Simulation summary

formula & symmetry & method & result \\
\hline
BaHgAsH & P4/nmm & DFT (LDA) & unit cell volume (8 atoms) 165.5 Å³; volume per atom 20.69 Å³ \\
CrS₂ & C2/m, monoclinic & r2SCAN+rVV10 & unit cell volume 211.7 Å³; number of atoms in the cell 12 \\
Ni₃N & P6₃22, hexagonal & DFT-r2SCAN & unit cell volume 76.79 Å³; number of atoms in the cell 8; volume per atom 9.599 Å³ \\
ZrTiSi₂ & Pmc2₁, orthorhombic & DFT-PBEsol & unit cell volume (8 atoms) 128.0 Å³ \\
hexagonal CsNiF₃ & P6₃/mmc, hexagonal & r2SCAN+U+rVV10 & unit cell volume 169.7 Å³; number of atoms in the cell 10 \\
Pd₃Cu₂ & C2/m, monoclinic & DFT-HSE06 & unit cell volume 139.0 Å³; number of atoms in the cell 10 \\
Cs2Tl2NiPdSe4 & Pmm2 & PET-OMat-S (machine-learned potential) & unit cell volume (10 atoms) 313.1 Å³ \\
C₁₆H₁₄IN₃S₂ & P1, triclinic & r2SCAN+D3(BJ) & unit cell volume (Z = 1) 402.4 Å³ \\
Fr₂KInBr₆ & Fm3̄m, cubic & r2SCAN+rVV10 & unit cell volume (40 atoms) 1508 Å³ \\
FrAu₃Se₂ & C2/m, monoclinic & DFT-r2SCAN & unit cell volume 387.7 Å³; number of formula units Z 2; volume per atom 32.31 Å³ \\
CuGaSeTe & I2₁2₁2₁, orthorhombic & DFT (LDA) & unit cell volume (16 atoms) 373.9 Å³ \\
Cs₃Rb₅Te₄ & Pm, monoclinic & PET-OMat-S+D3(BJ) (machine-learned potential) & unit cell volume (12 atoms) 569.4 Å³ \\
W₂RuAg & Cmmm, orthorhombic & PET-OMAD-S (machine-learned potential) & unit cell volume (Z = 2) 120.5 Å³; volume per atom 15.06 Å³ \\
Zr2CoIn8 & P4/mmm & DFT-PBEsol & unit cell volume (11 atoms) 229.3 Å³ \\
GeBi₂SeTe₃ & Imm2, orthorhombic & DFT-PBEsol & unit cell volume 443.5 Å³; number of formula units Z 2 \\
Mg₂Cd₄Se₅Te & P3m1, trigonal & HISS & unit cell volume 345.3 Å³; number of atoms in the cell 12 \\
FeCuNi₂ & P2/m, monoclinic & DFT-PBE & unit cell volume (Z = 1) 45.64 Å³; volume per atom 11.41 Å³ \\
Hg₂SSe & P3m1, trigonal & Stillinger-Weber (force field) & unit cell volume 106.3 Å³; number of formula units Z 1; volume per atom 26.57 Å³ \\
LiAlI₄ & I4̄, tetragonal & DFT (LDA) & unit cell volume (Z = 2) 427.0 Å³ \\
MgCr₂O₄ & Fd3̄m, cubic & DFT (LDA) & unit cell volume 549.4 Å³; number of atoms in the cell 56 \\
MgRuO4 & I41/a & DFT-r2SCAN & unit cell volume (24 atoms) 254.0 Å³ \\
FrMgF₃ & Pm3̄m, cubic & DFT-HSE06 & unit cell volume (5 atoms) 78.15 Å³ \\
Nb₂SnC MAX phase & P6₃/mmc, hexagonal & r2SCAN+D3 & unit cell volume (Z = 2) 125.4 Å³ \\
Ba2Pd5Si4 & Fmmm & DFT-r2SCAN & unit cell volume (Z = 4) 894.1 Å³ \\